Simulation summary

Task: estimate the r²SCAN+U result for melilite-type Ba2MnSi2O7 (temp. 300 K).
Answer: median free path (heat carriers) 41 nm, median speed (heat carriers) 2.5 km/s and median lifetime (heat carriers) 17 ps

Task: estimate the r2SCAN result for β-Li3TaO4 (temp. 300 K).
Answer: median free path (heat carriers) 28 nm, median speed (heat carriers) 3.3 km/s and median lifetime (heat carriers) 8.0 ps

Task: estimate the r2SCAN result for Cu6GeMoS8 in P63mc (at 300 K).
Answer: median free path (heat carriers) 130 nm, median speed (heat carriers) 2.2 km/s and median lifetime (heat carriers) 56 ps

Q: What does r2SCAN give for ZnGeO3 in C2/c, #15 (temp. 300 K)?
A: The median free path (heat carriers) is 37 nm, the median speed (heat carriers) is 3.2 km/s and the median lifetime (heat carriers) is 8.3 ps.